DFT results

Within PBEsol+DMFT at 600 K with a fixed double counting, paramagnetic, Lu2Fe3Si (P6_3/mmc) (double counting: fixed, kelvin: 600) is found to have a gap in the paramagnetic DMFT spectral function of 0.0 eV, a m*/m_band (DMFT) of 3.0, an electronic specific heat coefficient γ per formula unit from dynamical mean-field theory of 134.3 mJ/(mol K²), a largest PM-state long-lived site magnetic moment along one axis calculated with DMFT of 1.3 Bohr magnetons and a largest instantaneous local magnetic moment along one axis from DMFT of 2.12 Bohr magnetons.

Within rigid-ion Morse (force field), Li2CaGeO4 (I-42m) (+4.5% (001) biaxial strain, out-of-plane dimension fixed) is found to have a strain energy per atom of 35.90 meV per atom and a mean biaxial stress (tension positive) of 9.787 GPa.